Simulation summary

## anti-CdI2-type dititanium oxide (Ti2O)
PBEsol+DMFT results
electronic heat capacity coefficient γ: 3.036 mJ/(mol K²)

## Co₂Ni₃Cu in P3̄m1, No. 164, (0001) slab, 6.1 Å thick layer
PBEsol+DMFT results
electronic heat capacity coefficient γ: 157.26 mJ/(mol K²)